La2Te4SO14 (P-1); r²SCAN; hole effective mass mh* at 4° from [100]: 1.5 m_0; effective hole mass at 13 degrees from the direction perpendicular to the a–c plane: 19 m_0; hole effective mass at 14° from the c* axis: 31 m_0
Rb3UPu2Se6 (C2/m); r2SCAN+rVV10; hole effective mass along [100]: 2.2 m_0; hole effective mass along the b axis: 6.5 m_0
TcNiTlF6 (Imma); r2SCAN+U; hole effective mass along [100]: 9.4 m_0; hole effective mass along the c axis: 45 m_0
Zr3HfS8 (R-3m); r2SCAN+rVV10; m* of holes parallel to the (001) plane: 1.9 m_0; hole effective mass along the c axis: 0.43 m_0
IrAgLi2F8 (Cmmm); r²SCAN; hole effective mass along the b axis: 8.7 m_0; hole effective mass along [100]: 9.9 m_0
CsRbGeSe2S (C2/m); r2SCAN+rVV10; hole effective mass along the b axis: 1.4 m_0; hole effective mass at 5° from the c* axis: 2.9 m_0; hole effective mass mh* at 5° from [100]: 7.2 m_0
Ag2F3 (C2/c); r²SCAN; hole effective mass at 15 degrees from the crystallographic c direction: 2.4 m_0; hole effective mass along the b axis: 2.5 m_0; m* of holes at 15° from the normal to (100): 11 m_0
UAgCa2S5 (Cmc21); r²SCAN; hole effective mass along the c axis: 1.6 m_0; hole effective mass along [100]: 4.9 m_0
Cd2SeO6H2 (C2/c); r²SCAN; hole effective mass along the b axis: 1.4 m_0; m* of holes at 2° from the normal to (100): 2.2 m_0; hole effective mass at 2 degrees from the crystallographic c direction: 2.9 m_0
Cu2KH3 (Cmcm); r²SCAN; hole effective mass along the c axis: 0.54 m_0; hole effective mass along [100]: 2.9 m_0; hole effective mass along the b axis: 5.2 m_0
AmBa6Cl2F12 (P-6); r²SCAN; hole effective mass along the c axis: 39 m_0
IrPSe (Pca21); r²SCAN; hole effective mass along [100]: 0.52 m_0; hole effective mass along the c axis: 0.96 m_0; hole effective mass along the b axis: 1.1 m_0
NdLa3O4Se3 (Amm2); r²SCAN; hole effective mass along [100]: 0.22 m_0; hole effective mass along the b axis: 2.1 m_0; hole effective mass along the c axis: 10 m_0
Cs8Br3Cl4F (C2/m); r2SCAN+rVV10; hole effective mass at 11 degrees from the crystallographic c direction: 17 m_0; hole effective mass along the b axis: 45 m_0
CeLi2Cs2Se4 (C2/m); r2SCAN+rVV10; hole effective mass along [100]: 0.85 m_0; hole effective mass along the b axis: 1.6 m_0; out-of-plane hole effective mass (⊥ ab): 2.1 m_0
Sr5Se4S (I4/mmm); r2SCAN+rVV10; m* of holes parallel to the (001) plane: 0.68 m_0; hole effective mass along the c axis: 1.7 m_0